DFT results

Co5 Mg1 O28 P8 (P-1, No. 2) / r²SCAN+U / shear modulus: 24.4 GPa / Young's modulus: 62.2 GPa / Poisson ratio: 0.27 / density: 3.04 g/cm³ / hydrostatic bulk modulus: 40.3 GPa / universal anisotropy index: 1.2
CrNb2O6 (C2/c) / r²SCAN+U / bulk over shear modulus: 3.54 / longitudinal sound speed: 5.79 km/s / transverse sound speed: 2.62 km/s / mean sound speed: 2.96 km/s / Debye temperature: 373 K / minimum lattice thermal conductivity: 1.1 W/(m K)
Fr4CmO4 (C2/m, No. 12) / r²SCAN+rVV10 / electron effective mass: 8.80 m_e
Cd1 Hg5 Te6 (P3m1, No. 156), neutral Hg on the Te site (site 3 of 6), 36-atom simulation cell, with respect to the elemental phases / TM (remark: doubtful: it includes the strain energy of another functional's geometry) / formation energy: 1.69 eV
O5 V1 W1 (P4/n, No. 85) / rVV10 / magnetic moment: 0.14 μB/atom
Hf6ZrSnO16 (P-42m), (110) surface / DFT-r2SCAN / surface energy: 1.15 J/m2
cubic tripotassium antimonide (Fm-3m, No. 225) / r²SCAN+rVV10 / energy above hull: 0.0 meV/atom / cohesive energy: 1.94 eV/atom / density: 2.70 g/cm³ / formation energy with spin-orbit coupling: -0.549 eV/atom [observed: density 2.59 g/cm³ (cubic, X-ray density); K3Sb (hexagonal DO18, P63/mmc): formation enthalpy -188 kJ/mol (298 K)]
potassium lanthanum tetraphosphate (P2_1, No. 4) / DFT-HSE06 / computed band gap: 7.41 eV
F-43m BP(110) on Fm-3m BaS(100), fit 2 / r²SCAN+rVV10 with HSE06 band edges / valence offset (film less substrate): -0.155 eV / conduction offset (film less substrate): -1.27 eV
Ge1 Rh2 Si1 Sr1 (I4mm, No. 107) / DFT (LDA) / density of states within about 0.2 eV of the Fermi level: 0.316 states/eV per atom
Ru3 Sc2 Si3 Zr1 (Amm2, No. 38) / DFT-r2SCAN / quadrupole coupling size (Zr): 5.97 MHz / highest NQR line (Zr): 1.59 MHz
(01-1)-oriented Ba1 Cr2 O14 P4 surface (P-1, No. 2), O (out of CrO) termination above Cr (out of CrO) and O / r²SCAN+U / empty surface states below conduction bottom: 1.33 eV / tensile surface stress averaged over directions: 0.6 N/m
K2 O9 Te4 (P2_1/c, No. 14) / DFT-r2SCAN / mean Bader charge (K): 0.88 e / mean Bader charge (Te): 2.36 e / mean Bader charge (O): -1.24 e
SrIrO4 (Pbcm), (010) surface, ending in half a plane of O over Sr / DFT-r2SCAN / tensile surface stress averaged over directions: 0.4 N/m
Nb3 S6 Sr1 (P6_3/mcm, No. 193) / DFT-HSE06 / computed band gap: 0.00 eV
C4H14O6P2Sn (P21/c), electrons / HSE06 + spin-orbit coupling / Seebeck coefficient at 600 K (doping 1e+18 per cm³): -703 μV/K / Seebeck coefficient at 600 K (doping 1e+19 per cm³): -505 μV/K / Seebeck coefficient at 600 K (doping 1e+20 per cm³): -309 μV/K / Seebeck coefficient at 600 K (doping 1e+21 per cm³): -124 μV/K